Computed values

At the r²SCAN linear response level, cubic Ti2CoCu (Fm-3m, no. 225) (transition: Curie) shows a mean-field TC from linear-response exchange parameters of 510 K, a θCW (linear response) of 510 K and a spin-wave bandwidth (linear response) of 192 meV.